{"formula": "Cu3Se2TaTe2", "sg": "Cmm2, #35", "xc": "HSE06+D3", "conventional cell volume [Å³]": 369.1, "number of formula units Z": 2, "volume per atom [Å³]": 23.07}
{"formula": "CGe5Si6", "sg": "P3m1, #156", "xc": "GFN1-xTB (tight binding)", "conventional cell volume (12 atoms) [Å³]": 251.3}
{"formula": "BaF6Te", "sg": "C2, #5", "xc": "WC", "conventional cell volume (16 atoms) [Å³]": 255.6, "volume per atom [Å³]": 15.97}
{"formula": "Al3AsP2", "sg": "P3m1, #156", "xc": "r²SCAN+D3(BJ)", "conventional cell volume (Z = 1) [Å³]": 126.5}
{"formula": "BaCuSr2", "sg": "P4mm, #99", "xc": "DFT (r2SCAN)", "conventional cell volume [Å³]": 167.7, "number of atoms in the cell": 4}
{"formula": "Au4Sc", "sg": "I4/m, #87", "xc": "DFT (r2SCAN)", "conventional cell volume [Å³]": 177.0, "number of atoms in the cell": 10}
{"formula": "PbHg7Zn24Se32", "sg": "Cm", "xc": "HSEsol", "conventional cell volume [Å³]": 3063, "number of formula units Z": 2}
{"formula": "AuInSn", "sg": "R3m", "xc": "SevenNet-0 (machine-learned potential)", "conventional cell volume (hexagonal axes) [Å³]": 224.9, "number of formula units Z": 3}
{"formula": "AgZr3", "sg": "Pm-3n, #223", "xc": "DFT (r2SCAN)", "conventional cell volume [Å³]": 170.9, "number of atoms in the cell": 8}
{"formula": "Al4Cr3In4", "sg": "Cm, #8", "xc": "PET-OMat-S (machine-learned potential)", "remark": "not the ground state; doubtful: it relaxed to a cell whose proportions differ from the given one's by over 8%", "conventional cell volume [Å³]": 378.6, "number of formula units Z": 2}
{"formula": "F3InNb", "sg": "Pm-3m, #221", "xc": "SCAN", "conventional cell volume [Å³]": 79.89, "number of formula units Z": 1}
{"formula": "Cd8S4SeTe3", "sg": "P3m1, #156", "xc": "DFT-PBE", "conventional cell volume (16 atoms) [Å³]": 482.8, "volume per atom [Å³]": 30.17}
{"formula": "C13H13ClCuN2O2", "sg": "P-1, #2", "xc": "r²SCAN+rVV10", "conventional cell volume [Å³]": 607.4, "number of atoms in the cell": 64}
{"formula": "GaIn2P3", "sg": "C2/m, #12", "xc": "DFT-PBEsol", "conventional cell volume (12 atoms) [Å³]": 228.8, "volume per atom [Å³]": 19.06}
{"formula": "HfSi4V", "sg": "Amm2, #38", "xc": "DFT-PBE", "conventional cell volume (Z = 2) [Å³]": 178.5}
{"formula": "RbCdB3O6", "sg": "C2/c", "xc": "DFT (r2SCAN)", "conventional cell volume (Z = 8) [Å³]": 1199}
{"formula": "CaMg2Zn9", "sg": "R-3m", "xc": "DFT (r2SCAN)", "conventional cell volume (hexagonal axes, 36 atoms) [Å³]": 592.6}
{"formula": "C4GeSi5", "sg": "R3m, #160", "xc": "GFN1-xTB (tight binding)", "conventional cell volume (hexagonal axes) [Å³]": 411.7, "number of formula units Z": 3, "volume per atom [Å³]": 13.72}
{"formula": "Te3Ti", "sg": "P21/m, #11", "xc": "r²SCAN+D4", "conventional cell volume [Å³]": 220.2, "number of atoms in the cell": 8}
{"formula": "Al2As5GaIn2", "sg": "C2, #5", "xc": "vdW-DF", "conventional cell volume (20 atoms) [Å³]": 546.9, "volume per atom [Å³]": 27.34}
{"formula": "N2SeTeZr4", "sg": "P-6m2, #187", "xc": "DFT-PBEsol", "conventional cell volume [Å³]": 130.5, "number of formula units Z": 1, "volume per atom [Å³]": 16.32}
{"formula": "NiSi8Ti7", "sg": "Cm, #8", "xc": "SevenNet-l3i5 (machine-learned potential)", "conventional cell volume [Å³]": 470.1, "number of atoms in the cell": 32, "volume per atom [Å³]": 14.69}
{"formula": "PbSe2", "sg": "I4/mcm, #140", "xc": "vdW-DF3-opt2", "conventional cell volume (12 atoms) [Å³]": 323.3}
{"formula": "HfSnTe4", "sg": "P-3m1, #164", "xc": "rev-vdW-DF2", "conventional cell volume (12 atoms) [Å³]": 375.9}
{"formula": "Ba2TbSbO6", "sg": "Fm-3m", "xc": "DFT-PBEsol", "conventional cell volume (40 atoms) [Å³]": 598.2}
{"formula": "InSb", "sg": "Cmcm", "xc": "HSE12s", "conventional cell volume (24 atoms) [Å³]": 678.4}
{"formula": "As2BaO11V2", "sg": "R-3m, #166", "xc": "MACE-MPA-0 (machine-learned potential)", "conventional cell volume (hexagonal axes) [Å³]": 725.0, "number of formula units Z": 3}
{"formula": "HfN4ScTi2", "sg": "P2/m, #10", "xc": "DFT-PBEsol", "conventional cell volume (8 atoms) [Å³]": 81.95}
{"formula": "AlGaLi2Se4", "sg": "P-42m, #111", "xc": "DFT (r2SCAN)", "conventional cell volume [Å³]": 183.6, "number of formula units Z": 1, "volume per atom [Å³]": 22.95}
{"formula": "2H-NbSe2", "xc": "rev-vdW-DF2", "remark": "doubtful: a label or description may not fit the structure that was computed", "conventional cell volume [Å³]": 132.3, "number of formula units Z": 2, "volume per atom [Å³]": 22.06}
{"formula": "EuVNiAs2", "sg": "I-4m2", "xc": "DFT (r2SCAN)", "conventional cell volume (Z = 2) [Å³]": 188.7, "volume per atom [Å³]": 18.87}
{"formula": "L12 Ag3Au", "sg": "Pm-3m, #221", "xc": "DFT-PBE", "conventional cell volume [Å³]": 71.14, "number of atoms in the cell": 4}